delta-YH2 [Fm-3m] | r²SCAN+D3 | cell volume V 138.7 Å³ | number of formula units Z 4
NbZr3Si4 [Pmmm] | PET-OMat-S (machine-learned potential) | unit cell volume 140.9 Å³ | number of atoms in the cell 8
Zn6HfO8 [Fm-3m] | optPBE-vdW | conventional cell volume (60 atoms) 674.0 Å³
CeCoGe3 [I4mm] | DFT-r2SCAN | unit cell volume 178.1 Å³ | number of atoms in the cell 10 | volume per atom 17.81 Å³
Sc2Y [R-3m] | PET-OMAD-S (machine-learned potential) | cell volume (hexagonal axes) 233.2 Å³ | number of atoms in the cell 9 | volume per atom 25.91 Å³
SrMgIn2Ga [I-4m2] | DFT-r2SCAN | unit cell volume (Z = 2) 261.8 Å³
Sn2SeSO10 [C2] | SevenNet-0+D3(BJ) (machine-learned potential) | volume of the unit cell 391.2 Å³ | number of atoms in the cell 28 | volume per atom 13.97 Å³
TiW6 [Fmmm] | EAM (force field) | unit-cell volume 450.5 Å³ | number of formula units Z 4 | volume per atom 16.09 Å³